Calculated properties

With r2SCAN with HSE06 band edges, we obtain for Zr on Pr's site in Na5Pr4Si4O16F (I-4) (remark: further charges may be stable) a ZPL position for hole capture by a center of charge 0 of 5.31 eV, a structural relaxation energy after a defect of charge 0 captures a hole of 1.30 eV, a mean phonon energy ħω for hole capture at q = 0 of 66 meV, a lower bound on the HR factor for hole capture at charge 0 of 19.5, a crossing-point barrier for nonradiative multiphonon hole capture by the center in charge state 0 of 3.11 eV and an emission peak energy for radiative hole capture in charge state 0 of 4.01 eV.
With r2SCAN+rVV10 with HSE06 band edges, we obtain for a N_{B} center in hexagonal boron nitride (remark: further charges may be stable) a ZPL energy for electron capture by the +1 charge state of 3.63 eV, a Franck–Condon shift for electron capture at charge +1 of 0.93 eV, a mean phonon energy E_ph for capture of an electron by the +1 charge state of 85 meV, a S (Huang–Rhys, lower bound) for e⁻ capture at q = +1 of 11.0, a classical energy barrier to non-radiative electron capture by the defect in charge state +1 of 1.96 eV and a free-to-bound emission peak (radiative electron capture, initial q = +1) of 2.70 eV.